Calculated properties

According to WC, wurtzite InAs [P63mc] has a volume of the unit cell (Z = 2) of 115.1 Å³.